Simulation summary

Task: estimate the HSE06 result for BiCsF6 in #148.
Answer: volume of the unit cell (hexagonal axes) 492.7 Å³, number of atoms in the cell 24 and volume per atom 20.53 Å³

Task: estimate the r2SCAN result for Hf2K2O5 in #52.
Answer: volume of the unit cell 540.4 Å³ and number of atoms in the cell 36

Task: estimate the r²SCAN+rVV10 result for ThSr3As2Te2 in #166.
Answer: volume of the unit cell (hexagonal axes) 784.6 Å³ and number of atoms in the cell 24

Task: estimate the PET-OMat-S (machine-learned potential) result for AlGa4P5 in #119.
Answer: volume of the unit cell 417.4 Å³, number of formula units Z 2 and volume per atom 20.87 Å³

Task: estimate the r²SCAN+rVV10 result for MgCsSb in #129.
Answer: volume of the unit cell (Z = 2) 214.1 Å³

Q: What does r2SCAN give for HfB2O5 in P21/c?
A: The volume of the unit cell (Z = 4) is 271.7 Å³ and the volume per atom is 8.490 Å³.

Task: estimate the r2SCAN result for UCd2F7 in #139.
Answer: volume of the unit cell 253.0 Å³ and number of formula units Z 2

Q: What does SCAN+rVV10 give for Al6Cu in #12?
A: The volume of the unit cell is 213.1 Å³ and the number of atoms in the cell is 14.

Q: What does PBE+D3(BJ) give for Ca3AsTaO7 in #107?
A: The volume of the unit cell is 328.1 Å³, the number of formula units Z is 2 and the volume per atom is 13.67 Å³.

Task: estimate the r²SCAN+rVV10 result for CsHgAsS3 in P21/c.
Answer: volume of the unit cell (Z = 4) 702.5 Å³ and volume per atom 29.27 Å³

Task: estimate the PET-OMAD-S (machine-learned potential) result for K2IF in #123.
Answer: volume of the unit cell (4 atoms) 136.8 Å³ and volume per atom 34.21 Å³

Q: What does HSE06 give for NiHfGe2 in #11?
A: The volume of the unit cell is 125.4 Å³, the number of atoms in the cell is 8 and the volume per atom is 15.67 Å³.

Q: What does r2SCAN give for LiPdH in P4/mmm?
A: The volume of the unit cell (Z = 1) is 29.97 Å³ and the volume per atom is 9.990 Å³.

Q: What does PBEsol give for GeSb2Se4 in #119?
A: The volume of the unit cell is 354.1 Å³ and the number of atoms in the cell is 14.

Q: What does PBEsol give for SnPb4S2Te3 in #12?
A: The volume of the unit cell (20 atoms) is 597.4 Å³.

Task: estimate the r²SCAN+U+rVV10 result for MnRb2CsBr5 in #140.
Answer: volume of the unit cell (Z = 4) 1278 Å³